DFT results

formula & space group & case & method & remark & result \\
\hline
cubic Y2O3 & Ia-3, cubic & nitrogen–nitrogen defect pair (N_O–N_O) & hybrid DFT (HSE06) & N_O–N_O(+4) may not be converged; the host may rearrange around N_O–N_O(+4); shallow levels aren't counted & highest stable charge state 4 e \\
4H-SiC & P63mc & C on Si's site next to interstitial H & hybrid DFT (HSE06) & shallow levels aren't counted & highest stable charge state 1 e; lowest stable charge state q_min -1 e \\